Mg3Pt6Ga2Bi (I4/mmm, #139) by r2SCAN → density ρ 13.16 g/cm3, cohesion energy 4.66 eV/atom, electronic DOS g(EF) 0.243 per eV per atom
Ba2Mg3AgSn4 (P-4m2, #115) by r2SCAN → density ρ 5.40 g/cm3
wurtzite CuI (P63mc, #186) by r2SCAN+rVV10 → density ρ 5.91 g/cm3, signed distance to the hull of all other phases (positive above) 28 meV/atom, cohesion energy 2.96 eV/atom [experiment: CuI (F-43m): density 5.63 g/cm³ (298 K), cohesive energy 2.71 eV per atom (thermochemical cycle)]
a-As42Te39Se19 by r2SCAN+rVV10 (remark: a learned potential made the glass) → density ρ 5.14 g/cm3
Cu4Ag3Sn3 (P3m1, #156) by r2SCAN → density ρ 8.281 g/cm3, average nearest-neighbour interatomic distance 2.561 angstrom, cell parameter a 4.191 angstrom, lattice parameter c 12.31 angstrom, mean bond length between the Ag site and its 10 nearest neighbours 2.910 angstrom
Ta2Hf3VC3 (P3m1, #156) by r2SCAN → density ρ 12.53 g/cm3, average nearest-neighbour interatomic distance 2.197 angstrom, cell parameter a 3.155 angstrom, lattice parameter c 15.14 angstrom, mean bond length between the Hf site and its 3 nearest neighbours 2.256 angstrom
GeWO5 (I4/mmm, #139) by r2SCAN+rVV10 → density ρ 5.59 g/cm3, signed distance to the hull of all other phases (positive above) 360 meV/atom, cohesion energy 5.60 eV/atom
Na2Al2Te3S (Cmcm, #63) by r2SCAN → density ρ 3.90 g/cm3, signed distance to the hull of all other phases (positive above) 45 meV/atom, cohesion energy 3.33 eV/atom
MgAg4Bi2 (R-3m, #166) by r2SCAN+rVV10 → density ρ 9.65 g/cm3, signed distance to the hull of all other phases (positive above) 106 meV/atom, cohesion energy 2.77 eV/atom, electronic DOS g(EF) 0.23 per eV per atom
NaPd2PtO6 (Cmmm, #65) by r2SCAN → density ρ 7.72 g/cm3, cohesion energy 3.95 eV/atom, electronic DOS g(EF) 0.208 per eV per atom
Ta5V (Cmmm, #65) by r2SCAN → density ρ 15.1 g/cm3
Ca2ThHf6O16 (R-3) by r2SCAN → density ρ 8.60 g/cm3, signed distance to the hull of all other phases (positive above) 42 meV/atom, cohesion energy 7.50 eV/atom
kotulskite (PdTe) (P63/mmc, #194) by r2SCAN+rVV10 → density ρ 9.04 g/cm3, signed distance to the hull of all other phases (positive above) 15 meV/atom, cohesion energy 3.81 eV/atom, electronic DOS g(EF) 0.52 per eV per atom [experiment: density 9.18 g/cm³ (kotulskite, nickeline type), cohesive energy 626 kJ/mol (heats of formation)]
amorphous Al78Si22 oxynitride with 20% N by r2SCAN+rVV10 (remark: a learned potential made the glass) → density ρ 3.038 g/cm3, modulus of elasticity 161.888 GPa, mean coordination of the cations 4.374, mean nearest-neighbour bond distance 1.801 angstrom, formation energy -2.725 eV/atom
Ga3O4 (Pnnm) by r2SCAN → density ρ 5.68 g/cm3, signed distance to the hull of all other phases (positive above) 14 meV/atom, cohesion energy 4.82 eV/atom
RuTiTaO6 (P42nm, #102) by r2SCAN → density ρ 7.119 g/cm3, average nearest-neighbour interatomic distance 1.972 angstrom, cell parameter a 4.723 angstrom, lattice parameter c 8.907 angstrom, mean bond length between the Ru site and its 6 nearest neighbours 2.048 angstrom
WO2 (P42/mnm) by r2SCAN+U → density ρ 10.23 g/cm3, signed distance to the hull of all other phases (positive above) -7 meV/atom, electronic DOS g(EF) 0.05 per eV per atom [experiment: WO2 (monoclinic, P21/c): density 10.8 g/cm³ (298 K)]
ScZn2Ge3 (P3m1) by r2SCAN → density ρ 5.69 g/cm3, signed distance to the hull of all other phases (positive above) 29 meV/atom, cohesion energy 3.39 eV/atom, electronic DOS g(EF) 0.13 per eV per atom
Dy6Ni16Si7 (Fm-3m, #225) by r2SCAN → density ρ 8.42 g/cm3, signed distance to the hull of all other phases (positive above) 209 meV/atom, electronic DOS g(EF) 0.56 per eV per atom
CuMg2V2O8 (P21/c, #14) by r2SCAN → density ρ 3.95 g/cm3, signed distance to the hull of all other phases (positive above) 8 meV/atom, cohesion energy 5.49 eV/atom
SrMn2As2 (P-3m1, #164) by r2SCAN → density ρ 4.97 g/cm3, cohesion energy 3.73 eV/atom
Ir7Be4Si3 (R-3m, #166) by r2SCAN → density ρ 14.90 g/cm3, signed distance to the hull of all other phases (positive above) 15 meV/atom, cohesion energy 6.38 eV/atom, electronic DOS g(EF) 0.08 per eV per atom
tetragonal MoSi2 by r2SCAN → density ρ 6.30 g/cm3, signed distance to the hull of all other phases (positive above) -149 meV/atom, cohesion energy 5.46 eV/atom, electronic DOS g(EF) 0.07 per eV per atom [experiment: density 6.26 g/cm³ (tetragonal, theoretical density)]
SnBiO2Cl (I4mm, #107) by r2SCAN+rVV10 → density ρ 7.046 g/cm3, average nearest-neighbour interatomic distance 2.436 angstrom, cell parameter a 3.867 angstrom, lattice parameter c 12.46 angstrom, mean bond length between the Cl site and its 21 nearest neighbours 3.598 angstrom
BiTaS2 (P63/mmc) by rev-vdW-DF2 → density ρ 8.93 g/cm3, signed distance to the hull of all other phases (positive above) 136 meV/atom, electronic DOS g(EF) 0.60 per eV per atom
MnFe3C (Pm-3m, #221) by r2SCAN → density ρ 6.80 g/cm3, signed distance to the hull of all other phases (positive above) 171 meV/atom, cohesion energy 4.82 eV/atom, electronic DOS g(EF) 0.88 per eV per atom